Task: estimate the r2SCAN, quasi-harmonic to first order, at constant pressure, with the electrons' part, if any result for BaBO3 in Pnma.
Answer: r2SCAN isobaric heat capacity at 300 K 92.0 J/(mol K)